{"formula": "ZnAl2Se3S", "sg": "Cm", "xc": "LDA+U", "mixing energy relative to ZnAl2Se4 and ZnAl2S4 in the P-42m structure [meV atom⁻¹]": 5.582}